Calculated properties

CoDySi (Pnma, no. 62) by PET-OMat-S (machine-learned potential) -> unit cell volume (12 atoms) 199.0 Å³
L12 Fe3Pt (Pm-3m) by PBE -> unit cell volume 52.11 Å³, number of atoms in the cell 4, volume per atom 13.03 Å³
Cd2Hg2Se3Te (Pm, no. 6) by PBEsol -> volume of the conventional unit cell 239.4 Å³, number of formula units Z 1
Co4NbTa3Si4 (P-43m, no. 215) by PBEsol -> conventional cell volume 173.3 Å³, number of formula units Z 1
Co2LiSi (Fm-3m, no. 225) by HSE06 -> volume of the conventional unit cell (Z = 4) 155.8 Å³
CuZn2GaS4 (Pmn21) by r2SCAN -> unit cell volume (Z = 2) 305.6 Å³
AlCu5Pt6 (Cmmm, no. 65) by EAM (force field) (remark: doubtful: it relaxed to a cell whose proportions differ from the given one's by over 8%) -> volume of the unit cell (24 atoms) 316.6 Å³
SiGeN2O (P1, no. 1) by PBEsol -> cell volume V 123.0 Å³, number of formula units Z 2, volume per atom 12.30 Å³
Al9Nb2Ta (C2/m, no. 12) by PET-OMat-S (machine-learned potential) -> unit cell volume (24 atoms) 384.5 Å³, volume per atom 16.02 Å³
SnWS2Se2 (R3m, no. 160) by LDA -> unit cell volume (hexagonal axes, Z = 3) 364.2 Å³, volume per atom 20.23 Å³
IrBaTe3 (P2_1/c, no. 14) by r2SCAN -> unit cell volume 2681 Å³, number of formula units Z 16
SnCuNiPd (Pmmm, no. 47) by PBEsol -> cell volume V 55.91 Å³, number of atoms in the cell 4
Y2TiO7 (P-1, no. 2) by r²SCAN+rVV10 -> unit-cell volume 1098 Å³, number of formula units Z 8, volume per atom 13.73 Å³
Cr6RuPdN2 (P4/mmm) by PBE -> volume of the conventional unit cell (10 atoms) 113.4 Å³
HfRh10Ge5 (Pm, no. 6) by PET-OMAD-S (machine-learned potential) -> volume of the conventional unit cell (16 atoms) 224.7 Å³
ordered InTe0.5Se0.5 (R3m, no. 160) by PET-OMAD-S+D3(BJ) (machine-learned potential) -> unit cell volume (hexagonal axes, 12 atoms) 360.3 Å³
orthorhombic ZnSiN2 (Pna21) by HSEsol -> volume of the unit cell 161.6 Å³, number of formula units Z 4
Cs4GeP4Se12 (Pca2_1, no. 29) by PBE+D3 -> cell volume V 2648 Å³, number of formula units Z 4, volume per atom 31.52 Å³
Ta4RuAu (P4/mmm) by rMS-RPBEl -> volume of the unit cell 102.6 Å³, number of atoms in the cell 6
AuMgNaF6 (P312, no. 149) by SevenNet-l3i5 (machine-learned potential) -> volume of the conventional unit cell (Z = 1) 126.6 Å³
InPt2Sr2 (C2/c, no. 15) by PBEsol -> unit cell volume (Z = 4) 489.1 Å³
ZnLi2 (P6/mmm, no. 191) by r2SCAN -> volume of the conventional unit cell 45.47 Å³, number of atoms in the cell 3
AgCu3Zr2Si4 (C222, no. 21) by PET-OMAD-S (machine-learned potential) -> unit cell volume 293.6 Å³, number of formula units Z 2
NiZn7Pt (Fmm2, no. 42) by MACE-MPA-0 (machine-learned potential) -> cell volume 504.7 Å³, number of formula units Z 4